Na$_3$TlIn$_2$Br$_6$ (C2/m)
functional: r2SCAN+rVV10
unit cell volume: 726.7 Å³
number of formula units Z: 2
volume per atom: 30.28 Å³

Na$_2$CaFe$_2$O$_5$ (C2)
functional: r2SCAN+U
unit cell volume (Z = 4): 444.4 Å³
volume per atom: 11.11 Å³

Sr$_2$MgH$_6$ (P$\bar{3}$m1)
functional: hybrid DFT (HSE06)
volume of the unit cell (9 atoms): 108.4 Å³

Pd$_3$TeSe$_5$ (R3)
functional: r2SCAN-L
unit cell volume (hexagonal axes, Z = 3): 583.7 Å³

vacancy-ordered double perovskite Cs$_2$TeBr$_6$
functional: DFT (r2SCAN)
unit-cell volume: 1353 Å³
number of atoms in the cell: 36

ZnS (P6$_3$/mmc)
functional: DFT-PBEsol
volume of the conventional unit cell (Z = 2): 64.12 Å³
volume per atom: 16.03 Å³

Mn$_2$Au (I4/mmm)
functional: SevenNet-0 (machine-learned potential)
remark: not the ground state; doubtful: it relaxed to a cell whose proportions differ from the given one's by over 8%
volume of the unit cell: 99.28 Å³
number of atoms in the cell: 6

CdMgSe$_2$ (Cmc2$_1$)
functional: CHGNet 0.3.0 (machine-learned potential)
unit cell volume: 422.4 Å³
number of atoms in the cell: 16